First-principles data

Calculations on Gd4MgMnCr2O12 [P-1] with r2SCAN+U (remark: the magnetic order is undecided) yield a total magnetic moment per atom of 0.00 μB/atom. Calculations on C4H8Cl3MnN [Cmc21] with r2SCAN+rVV10 yield an energy above the hull (EAH) of 133 meV per atom, a cohesive energy of 4.12 eV/atom and a mass per unit volume of 1.94 g/cm^3.